{"formula": "Cs4RuPtF12", "sg": "#164", "xc": "SevenNet-l3i5 (machine-learned potential)", "unit cell volume (18 atoms) [Å³]": 361.0}
{"formula": "Ta3Te", "sg": "#223", "xc": "PET-OMAD-S (machine-learned potential)", "unit cell volume [Å³]": 144.3, "number of formula units Z": 2}
{"formula": "zinc-blende CdS", "sg": "F-43m", "xc": "TPSS", "unit cell volume [Å³]": 209.1, "number of atoms in the cell": 8}
{"formula": "NiAuSn4", "sg": "#123", "xc": "SOGGA", "unit cell volume (6 atoms) [Å³]": 132.0}
{"formula": "Ca3Cd2As4", "sg": "C2/m", "xc": "HSE06 hybrid DFT", "unit cell volume (Z = 2) [Å³]": 438.8}
{"formula": "CsHgInCl6", "sg": "P312", "xc": "r2SCAN meta-GGA", "unit cell volume (9 atoms) [Å³]": 311.2}
{"formula": "La2Sc3N5", "sg": "#71", "xc": "GGA-PBEsol", "unit cell volume [Å³]": 273.1, "number of formula units Z": 2}
{"formula": "lakargiite (calcium zirconate)", "xc": "HSE06 hybrid DFT", "unit cell volume [Å³]": 257.0, "number of atoms in the cell": 20}
{"formula": "IrRh2Co4Ni", "sg": "I4/mmm", "xc": "MACE-MPA-0 (machine-learned potential)", "unit cell volume (16 atoms) [Å³]": 199.6}
{"formula": "In2HfZn3", "sg": "#123", "xc": "mBEEF", "unit cell volume [Å³]": 113.5, "number of atoms in the cell": 6}
{"formula": "KLiMgSe2", "sg": "I-4m2", "xc": "TM", "unit cell volume (10 atoms) [Å³]": 241.7}
{"formula": "ScZr5", "sg": "#189", "xc": "LAK", "unit cell volume [Å³]": 149.4, "number of formula units Z": 1}
{"formula": "Zr2WTiTe8", "sg": "#12", "xc": "r2SCAN+rVV10", "unit cell volume [Å³]": 680.3, "number of atoms in the cell": 24}
{"formula": "YAlInN3", "sg": "P3m1", "xc": "r2SCAN+rVV10", "unit cell volume (Z = 1) [Å³]": 70.60}
{"formula": "AuS2Cl", "sg": "#20", "xc": "r2SCAN+D3(BJ)", "unit cell volume [Å³]": 389.6, "number of atoms in the cell": 16}
{"formula": "chalcopyrite AgGaS2", "sg": "I-42d", "xc": "WC", "unit cell volume [Å³]": 340.1, "number of formula units Z": 4}